r²SCAN shifted to the HSE06 gap predicts that LiMnOsO6 [C2] has a refractive index at 589 nm normal to the ab plane of 2.58, a n (E ∥ a, λ = 589 nm) of 2.91 and a refractive index for 589 nm light polarised parallel to the b-axis of 3.19.
r²SCAN+U+rVV10 shifted to the HSE06 gap gives RbMgFe2Br8 [P1] a refractive index at 589 nm nearly parallel to a* of 2.02, a n (λ = 589 nm, E at 6° to b) of 2.02 and a refractive index nc at 589 nm of 2.10.
r²SCAN+rVV10 shifted to the HSE06 gap gives C₁₂H₈BrFO [Cc, #9] a n (λ = 589 nm, E at 38° to c) of 1.72, a refractive index for 589 nm light polarised parallel to the b-axis of 1.86 and a refractive index for 589 nm light polarised at an angle of 34° to the a-axis of 1.95.
r²SCAN shifted to the HSE06 gap predicts that Ba3 O9 Sc2 Te1 [P6₃mc, #186] has a no(589 nm) of 1.98 and a refractive index nc at 589 nm of 1.97.
r²SCAN shifted to the HSE06 gap gives I1 Mo1 Na1 O6 [P2₁, #4] a refractive index for 589 nm light polarised parallel to the b-axis of 1.99, a n (λ = 589 nm, E at 27° to c) of 2.07 and a refractive index for 589 nm light polarised at an angle of 14° to the a-axis of 2.15.
r²SCAN shifted to the HSE06 gap gives O6 Pu1 Te2 [P2₁/c, #14] a principal refractive index at 589 nm (axis nearly normal to the ab plane) of 2.13, a refractive index for 589 nm light polarised parallel to the b-axis of 2.19 and a refractive index for 589 nm light polarised at an angle of 6° to the a-axis of 2.25.
r²SCAN+U shifted to the HSE06 gap predicts that Ba1 Cr9 Ga3 O19 [P6₃mc, #186] has a no(589 nm) of 2.17 and a refractive index nc at 589 nm of 2.13.
r²SCAN shifted to the HSE06 gap gives Am1 Li8 O6 [R3̄, #148] a no(589 nm) of 1.81 and a refractive index nc at 589 nm of 1.90.